Simulation summary

formula; space group; case; functional; result
DyAgPb; #186; -; r²SCAN; "interband ε2 (0.5 eV) 4.3; interband ε2 (0.75 eV) 12; interband ε2 (1 eV) 25; interband ε2 (1.25 eV) 17; interband ε2 (1.5 eV) 17; interband ε2 (2 eV) 30"
DyCu2Ge2; I4/mmm; (103) surface; GGA-PBEsol; surface energy 1.1 J/m2